DFT results

## In5NP4 (R3m)
PBEsol results
cell volume V (hexagonal axes, 30 atoms): 699.4 Å³

## LiCdAs (R-3m)
r2SCAN+rVV10 results
cell volume V (hexagonal axes, 18 atoms): 385.1 Å³
volume per atom: 21.39 Å³

## Cu2As (Fm-3m)
AM05 results
cell volume V: 177.4 Å³
number of atoms in the cell: 12

## γ-CuI (F-43m)
r2SCAN results
cell volume V (8 atoms): 218.6 Å³
volume per atom: 27.32 Å³

## Al3 Ga2 P3 Sb2 (R3m)
HSE06 results
cell volume V (hexagonal axes): 711.5 Å³
number of atoms in the cell: 30

## Ba2 F7 Lu1 (P-1)
r2SCAN results
cell volume V: 330.2 Å³
number of atoms in the cell: 20

## Ag1 Hg1 Mg2 Zn2 (C2/m)
HSEsol results
cell volume V (12 atoms): 215.6 Å³
volume per atom: 17.97 Å³

## Ca3 N2 (C2/m)
PET-OMAD-S (machine-learned potential) results
cell volume V: 503.0 Å³
number of atoms in the cell: 30

## stannite Cu2ZnSnS4
vdW-DF-cx results
cell volume V (16 atoms): 321.9 Å³
volume per atom: 20.12 Å³

## IrAs3 (Im-3)
r2SCAN results
cell volume V (Z = 8): 617.3 Å³
volume per atom: 19.29 Å³

## Fe11 Re1 Tb1 (Imm2)
PBE results
cell volume V (Z = 2): 335.4 Å³

## Ge2 La1 Rh1 (Cmcm)
r2SCAN results
cell volume V: 331.2 Å³
number of atoms in the cell: 16